{"compound": "ZrNi2As", "space_group": "P63/mmc", "method": "r²SCAN", "volume [Å³ per atom]": 14.2}
{"compound": "melt-quenched amorphous Hf35.2Lu3.9O30.5N30.5", "method": "r2SCAN+rVV10", "remark": "a learned potential made the glass", "Cahill-Pohl minimum thermal conductivity at 300 K [W/(m K)]": 0.89, "Cahill-Pohl minimum thermal conductivity at high temperature [W/(m K)]": 0.98, "longitudinal speed of sound [km/s]": 4.72, "transverse speed of sound [km/s]": 2.47}
{"compound": "Be2ZnS3", "space_group": "Fdd2", "system": "Al replacing Be, Wyck. 8a, frac. coords. 0 0 0.5, most defect-favoring growth limit", "method": "r2SCAN with HSE06 band edges", "remark": "further charges may be stable", "formation energy with Fermi level in mid gap [eV]": -0.01}
{"compound": "ordered ZnSe0.5S0.5", "space_group": "P-4m2", "system": "2/2 superlattice", "method": "GGA-PBEsol", "lattice thermal conductivity across the c axis at 300 K [W/(m K)]": 16.92, "lattice thermal conductivity along the c axis at 300 K [W/(m K)]": 14.25, "mean lattice thermal conductivity at 300 K with a single isotope of each element [W/(m K)]": 16.75}
{"compound": "2H-WS2", "space_group": "P63/mmc", "system": "In on W's site", "method": "r2SCAN+rVV10 with HSE06 band edges", "remark": "further charges may be stable", "zero phonon line (electron capture at charge 0) [eV]": 1.13, "relaxation energy (electron capture at charge 0) [eV]": 0.05, "emission peak if radiative (electron capture at charge 0) [eV]": 1.08, "emission width at 300 K (electron capture at charge 0) [eV]": 0.12}
{"compound": "C14H28N12O10", "space_group": "P-1", "method": "r2SCAN+rVV10", "energy above hull [meV/atom]": 69, "cohesive energy [eV/atom]": 4.59, "density [g/cm³]": 1.71}
{"compound": "Al2Pt6B", "space_group": "Fm-3m", "method": "r²SCAN", "interband ε2 (3 eV)": 12, "interband ε2 (5 eV)": 7.8}
{"compound": "Fr4O5At", "space_group": "I4", "method": "r2SCAN+rVV10", "distance to the next valence band of its spin [eV]": 0.00}
{"compound": "FeIr4ZnGa2", "space_group": "P4/mmm", "method": "r²SCAN", "sizes of spin moments (with spin-orbit coupling, Fe) [μB]": 3.41, "sizes of spin moments (with spin-orbit coupling, Ir) [μB]": 0.26, "net spin moment (with spin-orbit coupling) [μB per formula unit]": 4.42}
{"compound": "CsBe2H5", "space_group": "P4132", "method": "r²SCAN", "nearest neighbours (Be–H) [Å]": 1.38, "nearest neighbours (Cs–H) [Å]": 3.00}
{"compound": "Cu6Ge4Si6P12S", "space_group": "I-43m", "method": "r2SCAN+rVV10", "energy above competing phases [meV/atom]": 39}
{"compound": "α-Ta(110) deposited on orthorhombic Sr2Ta2O7(010)", "method": "r2SCAN+rVV10", "shortest distance across [Å]": 2.13, "interface dipole [eV]": 2.05}